DFT results

When BaPd in Cmcm, orthorhombic is calculated with DFT (r2SCAN), the αV/3 at 300 K is 17.0 ×10⁻⁶ K⁻¹, the coefficient of thermal expansion at 300 K in the full quasiharmonic approximation is 18.8 ×10⁻⁶ K⁻¹, the electronic contribution to the CTE is 0.1 ×10⁻⁶ K⁻¹, the Grüneisen parameter γ at 300 K is 1.24, the thermal pressure coefficient γV at 300 K is 1.7 MPa/K and the zero-point lattice expansion ΔV/V is 0.27 % of volume.